In3B2As5 (I-4m2)
functional: r2SCAN
volume: 21.9 Å³ per atom

Y5Fe2Zn (I4/mcm)
functional: r2SCAN
maximum spin moment within an atomic sphere: 2.55 μ_B
total energy of the lowest non-AM ordering minus that of the lowest AM ordering: -94 meV per magnetic atom

VMnFe6 (Pm-3)
functional: r2SCAN
bulk modulus K: 145 GPa

Mg2HgZnS4 (P3m1)
functional: TPSS
CBM effective mass: 0.19 m_e

(HfO2)0.751(Al2O3)0.156(SiO2)0.092 glass
functional: r²SCAN+rVV10
remark: a learned potential made the glass
density: 7.50 g/cm^3

MgYScAu2 (I-4m2)
functional: r2SCAN
remark: without LO-TO splitting
maximum zone-center phonon frequency (no LO-TO splitting): 322 cm-1

Sn(IO3)4 (stannic iodate) (P-1)
functional: r²SCAN+rVV10
elastic stiffness constant C44: 29.9 GPa
elastic stiffness constant C55: 28.9 GPa
elastic stiffness constant C66: 34.5 GPa
elastic stiffness constant C14: 10.0 GPa
elastic stiffness constant C15: -2.6 GPa
elastic stiffness constant C16: 4.9 GPa

In2NP (P3m1), +0.75% biaxial strain in the (0001) plane
functional: r2SCAN
E(ε) − E(0): 1.116 meV atom⁻¹
avg. in-plane stress (+ = tension): 1.122 GPa

Hf3Ga3Al2 (Pmmm)
functional: r2SCAN
formation enthalpy: -0.45 eV per atom

Fe3OF5 (P21)
functional: r²SCAN+U
antiferromagnetic-to-paramagnetic transition temperature: 123 K
mean-field estimate of the ordering temperature: 394 K
paramagnetic Curie–Weiss temperature: -418 K

Ni4Nb2O9 (Pbcn)
functional: HSE06
largest magnitude of the magnetisation integrated over one Ni-centred atomic sphere: 1.69 μ_B

Zr3TiBi4 (Pmmn)
functional: r²SCAN+rVV10
mean atoms-in-molecules (AIM) basin volume for Zr: 17.8 Å3
mean atoms-in-molecules (AIM) basin volume for Ti: 14.4 Å3
mean atoms-in-molecules (AIM) basin volume for Bi: 32.7 Å3

Li8PuO6 (R-3)
functional: r2SCAN
formation enthalpy: -2.29 eV per atom

BaScMgBi2 (I-4m2)
functional: r²SCAN+rVV10
g(E_F): 0.49 per eV per atom

YLu2F3Br6 (C2/m), -1% uniaxial strain along [001]
functional: r²SCAN+D3(BJ)
lowest zone-centre optic mode frequency (negative when imaginary): 41.94 cm-1

iron orthovanadate-IV
functional: r²SCAN+U
remark: elastically unstable
elastic stiffness constant C44: 73.8 GPa
elastic stiffness constant C55: 115 GPa
elastic stiffness constant C66: 5.8 GPa
elastic stiffness constant C15: 4.8 GPa
elastic stiffness constant C25: -17.8 GPa
elastic stiffness constant C35: 13.1 GPa

Sc2Co2Al (Immm)
functional: LDA
formation enthalpy: -0.54 eV per atom

fcc rhodium (100)/hexagonal tungsten carbide (10-10) junction, fit 2
functional: r²SCAN+rVV10
ideal work of separation (W_sep): 5.16 J m-2
shortest distance across the interface: 1.97 Å
CPD: -0.319 eV

antifluorite dipotassium telluride
functional: r²SCAN and r²SCAN+rVV10
highest polar LO phonon frequency: 144 cm-1

LaFe3(BO3)4 (R32)
functional: r²SCAN+U
VB1–VB2 splitting in the spin channel of the VBM: 0.24 eV

WAl3 (Pm-3m)
functional: HSE06
lowest zone-centre optic mode frequency (negative when imaginary): 186.3 cm-1

In1.25La0.75O3 (Ia-3), random substitutional alloy
functional: r2SCAN
formation enthalpy: -2.46 eV per atom

PbFCl-type barium hydride bromide (001)/rhombohedral yttrium oxyfluoride (0001) junction
functional: r²SCAN+rVV10
ideal work of separation (W_sep): 0.28 J m-2
shortest distance across the interface: 2.51 Å
interface dipole Δ: 0.57 eV

Mg2ScIn3 (Cmmm)
functional: LDA
density of electronic states g(E) within roughly 0.2 eV on either side of the Fermi level: 0.457 states/eV per atom

paracelsian (barium aluminum silicate), at 300 K
functional: r2SCAN
median mean free path of heat-carrying phonons: 41 nm
v_median of heat-carrying phonons: 2.8 km s⁻¹
median phonon scattering time for heat-carrying modes: 14 ps

Sr3WO6 (Cc)
functional: r2SCAN
∂E_g/∂p: 14.3 meV/GPa
computed slope of E_g versus the natural logarithm of volume: -1.55 eV
computed direct-gap volume deformation potential a_V: -1.56 eV
modulus of hydrostatic compression: 108 GPa

YPt2B (P6222)
functional: r2SCAN
remark: may be too low, without LO-TO splitting
largest phonon frequency in the Brillouin zone: 698 cm-1

Ru5GeSi4 (P4/mmm)
functional: HSE06
computed VBM–CBM gap: 0.00 eV

Ba2NiSi3 (Fmmm)
functional: r2SCAN
bulk modulus K: 61 GPa

amorphous SiO2, Pt on Si's site
functional: HSE06
remark: this method failed its lab check; a learned potential made the glass; HSE06 spreads holes too much in silica
standard deviation of the thermodynamic transition level ε(+1/0) with respect to the VBM, over sites: 0.10 eV
standard deviation of the thermodynamic transition level ε(0/-1) with respect to the VBM, over sites: 0.39 eV
standard deviation of the thermodynamic transition level ε(-1/-2) with respect to the VBM, over sites: 0.41 eV

L12 HfIr3, +1.5% shear strain between [001] and [110]
functional: r2SCAN
lowest zone-centre optic mode frequency (negative when imaginary): 128.2 cm-1

Li2CuW2O8 (P-1)
functional: r2SCAN
total magnetic moment per atom: 0.00 μB per atom